Simulation summary

r2SCAN predicts that Li6WN4 (P42/nmc, tetragonal) has a conduction band edge slope dE_c/dT at 300 K with fixed lattice parameters of -0.24 meV/K, a conduction band edge shift due to zero-point motion in a fixed cell of -236 meV and an electron–phonon renormalisation of the conduction band minimum at 300 K with fixed lattice parameters of -267 meV.
r2SCAN gives Li2In2SiS6 (Cc) a conduction band edge slope dE_c/dT at 300 K with fixed lattice parameters of -0.40 meV/K, a conduction band edge shift due to zero-point motion in a fixed cell of -90 meV and an electron–phonon renormalisation of the conduction band minimum at 300 K with fixed lattice parameters of -170 meV.
r2SCAN predicts that Ga7BN8 (Cm) has a conduction band edge slope dE_c/dT at 300 K with fixed lattice parameters of -0.17 meV/K, a conduction band edge shift due to zero-point motion in a fixed cell of -105 meV and an electron–phonon renormalisation of the conduction band minimum at 300 K with fixed lattice parameters of -132 meV.
r2SCAN gives ordered AlSb0.75As0.25 (P-43m, cubic) a conduction band edge slope dE_c/dT at 300 K with fixed lattice parameters of -0.14 meV/K, a conduction band edge shift due to zero-point motion in a fixed cell of -19 meV and an electron–phonon renormalisation of the conduction band minimum at 300 K with fixed lattice parameters of -50 meV.
r2SCAN gives icosahedral boron arsenide (B6As) a conduction band edge slope dE_c/dT at 300 K with fixed lattice parameters of -0.12 meV/K, a conduction band edge shift due to zero-point motion in a fixed cell of -69 meV and an electron–phonon renormalisation of the conduction band minimum at 300 K with fixed lattice parameters of -86 meV.
r2SCAN gives corundum-type Ga2O3 a valence band edge slope dE_v/dT at 300 K with fixed lattice parameters of 0.35 meV/K, a shift of the valence band top due to zero-point vibrations in a fixed cell of 286 meV and a VB edge energy shift ΔEv at 300 K excluding lattice expansion of 336 meV.